{"compound": "PbSbO2I", "space_group": "#63", "method": "the study of doping limits (r2SCAN, against HSE06's band edges)", "upper limit of the Fermi level under n-type doping, measured down from the CBM [eV]": 0.81, "Fermi-level limit for hole doping, measured upward from the top of the valence band [eV]": 0.72}
{"compound": "Cd5OS4", "space_group": "#119", "method": "the study of doping limits (r2SCAN, against HSE06's band edges)", "upper limit of the Fermi level under n-type doping, measured down from the CBM [eV]": -1.23, "Fermi-level limit for hole doping, measured upward from the top of the valence band [eV]": 0.93}
{"compound": "MgZn5O6", "space_group": "#185", "method": "the study of doping limits (r2SCAN, against HSE06's band edges)", "upper limit of the Fermi level under n-type doping, measured down from the CBM [eV]": -1.63, "Fermi-level limit for hole doping, measured upward from the top of the valence band [eV]": 0.19}
{"compound": "HoSBr", "space_group": "#59", "method": "the study of doping limits (r2SCAN+rVV10, against HSE06's band edges)", "upper limit of the Fermi level under n-type doping, measured down from the CBM [eV]": -0.36, "Fermi-level limit for hole doping, measured upward from the top of the valence band [eV]": 0.96}
{"compound": "Ga2Te2S", "space_group": "#44", "method": "the study of doping limits (r2SCAN+rVV10, against HSE06's band edges)", "upper limit of the Fermi level under n-type doping, measured down from the CBM [eV]": 0.209, "Fermi-level limit for hole doping, measured upward from the top of the valence band [eV]": 0.40}
{"compound": "CaDy2Te4", "space_group": "#10", "method": "the study of doping limits (r2SCAN+rVV10, against HSE06's band edges)", "upper limit of the Fermi level under n-type doping, measured down from the CBM [eV]": -0.41, "Fermi-level limit for hole doping, measured upward from the top of the valence band [eV]": 0.35}
{"compound": "In15GaN16", "space_group": "#156", "method": "the study of doping limits (r2SCAN+rVV10, against HSE06's band edges)", "upper limit of the Fermi level under n-type doping, measured down from the CBM [eV]": -2.56, "Fermi-level limit for hole doping, measured upward from the top of the valence band [eV]": 0.20}
{"compound": "SrCuScTe3", "space_group": "Cmcm", "method": "the study of doping limits (r2SCAN+rVV10, against HSE06's band edges)", "upper limit of the Fermi level under n-type doping, measured down from the CBM [eV]": 0.44, "Fermi-level limit for hole doping, measured upward from the top of the valence band [eV]": -0.42}